DFT results

| formula | symmetry | system | theory | result |
|---|---|---|---|---|
| BaErCuS3 | Cmcm | at 300 K | DFT (r2SCAN) | median speed (heat carriers along the best direction) 1.5 km/s; median lifetime (heat carriers along the best direction) 11 ps |
| Mn1 O6 Sr1 Te1 | P312 | at 600 K | r²SCAN+U | median speed (heat carriers along the worst direction) 1.9 km/s; median lifetime (heat carriers along the worst direction) 6.7 ps |
| Al2 O7 Rb2 Sb2 | P-3m1 | at 300 K | DFT (r2SCAN) | median speed (heat carriers along the best direction) 2.0 km/s; median lifetime (heat carriers along the best direction) 9.2 ps |
| F8 Mg1 Ni3 | R-3m | at 600 K | r²SCAN+U+rVV10 | median speed (heat carriers along the worst direction) 1.2 km/s; median lifetime (heat carriers along the worst direction) 4.2 ps |
| divanadium pentoxide (V2O5) | C2/m | at 600 K | r²SCAN+rVV10 | median speed (heat carriers along the best direction) 3.2 km/s; median lifetime (heat carriers along the best direction) 2.1 ps |
| SnP2Se3S3 | R3 | at 300 K | r²SCAN+rVV10 | median speed (heat carriers along the worst direction) 1.4 km/s; median lifetime (heat carriers along the worst direction) 33 ps |
| Sr2GaSiP | P21/m | at 300 K | r²SCAN+rVV10 | median speed (heat carriers along the worst direction) 1.4 km/s; median lifetime (heat carriers along the worst direction) 14 ps |
| MnHC2O3 | P21/c | at 300 K | DFT (r2SCAN) | median speed (heat carriers) 2.7 km/s |